Computed values

* orthorhombic perovskite thallium calcium chloride, gap: G0W0: G0W0 from r²SCAN calculated G0W0 direct quasiparticle gap 6.11 eV